| crystal | space group | method | result |
|---|---|---|---|
| CN₃Ta₃W | Pm, No. 6 | LDA | unit cell volume (8 atoms) 83.67 Å³ |
| Ti3Co | Immm | WC | unit cell volume (Z = 2) 115.9 Å³ |
| IrKO₆Te | Imma, No. 74 | r2SCAN | unit cell volume 509.8 Å³; number of atoms in the cell 36; volume per atom 14.16 Å³ |
| CoSnTh | P-62m, No. 189 | PBEsol | unit cell volume (Z = 3) 183.4 Å³ |
| Hg₂STe₃Zn₂ | Pm, No. 6 | PET-OMAD-S (machine-learned potential) | unit cell volume 230.5 Å³; number of formula units Z 1 |
| MoRh₆Sn | P4/mmm, No. 123 | PBEsol | unit cell volume 115.5 Å³; number of formula units Z 1; volume per atom 14.44 Å³ |
| BP | Fm-3m | PBE | unit cell volume (8 atoms) 80.72 Å³ |
| Sc6Ni8Ir8Si7 | Fm-3m | r2SCAN | unit cell volume 1600 Å³; number of atoms in the cell 116; volume per atom 13.79 Å³ |